Computed values

NiPSe [Pmn2$_{1}$] by r2SCAN meta-GGA => energy above hull 54 meV/atom, cohesive energy 3.85 eV/atom, states at Fermi level 0.60 per eV per atom, unenhanced Sommerfeld coefficient 4.26 mJ/(mol K²), density 5.89 g/cm³
Ca4AuIn [P21/m] by r2SCAN meta-GGA => energy above hull 68 meV/atom, cohesive energy 2.87 eV/atom, states at Fermi level 0.67 per eV per atom, unenhanced Sommerfeld coefficient 9.48 mJ/(mol K²), density 4.23 g/cm³, formation energy with spin-orbit coupling -0.516 eV/atom
Ta-Fe-Ni-Ga compound TaFeNiGa [I-4m2] by PBEsol+DMFT => electronic heat capacity coefficient γ 16.268 mJ/(mol K²)
RaGa2 [P6/mmm] by r2SCAN meta-GGA => energy above hull 0.0 meV/atom, cohesive energy 2.84 eV/atom, states at Fermi level 0.61 per eV per atom, unenhanced Sommerfeld coefficient 4.29 mJ/(mol K²), density 6.62 g/cm³, formation energy with spin-orbit coupling -0.472 eV/atom
YIr3B2 [P6/mmm] by r2SCAN meta-GGA => vibrational entropy (50 K) 23.4 J/(mol K), vibrational entropy (100 K) 66.0 J/(mol K), vibrational entropy (200 K) 133.2 J/(mol K), vibrational entropy (298 K) 182.4 J/(mol K), vibrational entropy (600 K) 278.4 J/(mol K), vibrational entropy (1000 K) 352.8 J/(mol K)
Ge$_{5}$Te$_{6}$ [C2/m] by r2SCAN+rVV10 => energy above hull 53 meV/atom, cohesive energy 3.22 eV/atom, states at Fermi level 0.54 per eV per atom, unenhanced Sommerfeld coefficient 14.0 mJ/(mol K²), density 6.34 g/cm³, formation energy with spin-orbit coupling -0.007 eV/atom
ZrSi64 [P-43m] by r2SCAN meta-GGA => vibrational entropy (50 K) 52 J/(mol K), vibrational entropy (100 K) 266 J/(mol K), vibrational entropy (200 K) 793 J/(mol K), vibrational entropy (298 K) 1261 J/(mol K), vibrational entropy (600 K) 2268 J/(mol K), vibrational entropy (1000 K) 3062 J/(mol K)
NiAs-type PtBi [P6$_{3}$/mmc] by r2SCAN meta-GGA => energy above hull 0.0 meV/atom, cohesive energy 4.26 eV/atom, states at Fermi level 0.44 per eV per atom, unenhanced Sommerfeld coefficient 2.10 mJ/(mol K²), density 14.58 g/cm³, formation energy with spin-orbit coupling -0.150 eV/atom
Co-Ni-Pd compound Co$_{12}$Ni$_{3}$Pd [P-6m2] by PBEsol+DMFT => electronic heat capacity coefficient γ 253.9 mJ/(mol K²)
Ca-Ni-Zn compound Ca$_{3}$Ni$_{4}$Zn$_{4}$ [I-43m] by r2SCAN meta-GGA => energy above hull 0.0 meV/atom, cohesive energy 3.06 eV/atom, states at Fermi level 0.74 per eV per atom, unenhanced Sommerfeld coefficient 19.1 mJ/(mol K²), density 5.20 g/cm³
Y3Ni2Ga7 [Cmmm] by r2SCAN+DMFT at 600 K with a fixed double counting => magnetic ions' share of the states at the poorer edge of the gap by DMFT, taken as 0 if there is no gap or a wide band sets it 0.00 %, electronic heat capacity coefficient by DMFT 13 mJ/(mol K²)
a-Si$_{0.61}$Ti$_{0.18}$P$_{0.14}$Zr$_{0.07}$O$_{2.07}$ by r2SCAN+rVV10 (remark: a learned potential made the glass) => vibrational entropy at 300 K 1.84 k_B per atom, zero-point energy 97.5 meV/atom